Calculations on Hf2Ta2C3 (No. 12) with Ziman's formula (on r2SCAN's electron-phonon coupling, with PBEsol's spin-orbit correction) yield a r2SCAN phonon-limited temperature coefficient of resistivity α at room temperature with any correction for spin-orbit coupling of 0.437 % per K.

Calculations on Ti3TaGe2C2 (P3m1) with Ziman's formula (on r2SCAN's electron-phonon coupling, with PBEsol's spin-orbit correction) yield a r2SCAN phonon-limited temperature coefficient of resistivity α at room temperature with any correction for spin-orbit coupling of 0.393 % per K.

With Ziman's formula (on r2SCAN's electron-phonon coupling, with PBEsol's spin-orbit correction), we obtain for NaSc2Te4 (No. 10) (spin-orbit: if heavy) a r2SCAN phonon-limited temperature coefficient of resistivity α at room temperature with any correction for spin-orbit coupling of 0.349 % per K.

With Ziman's formula (on r2SCAN's electron-phonon coupling, with PBEsol's spin-orbit correction), we obtain for beta-Sn a r2SCAN phonon-limited temperature coefficient of resistivity α at room temperature with any correction for spin-orbit coupling of 0.342 % per K.